In3CuP2S2 (P-4m2); r2SCAN meta-GGA; volume per atom: 23.5 Å3/atom
Ni3GeSi2 (P21/m), (001) surface, 7.9 Å film; r2SCAN+rVV10; electronic density of states near the Fermi level (within about 0.2 eV): 0.433 states/eV per atom